1. NbPt6Cu5 [No. 65]: r2SCAN V/N 14.0 Å3/atom
2. CaHfIr [No. 129]: r2SCAN V/N 24.4 Å3/atom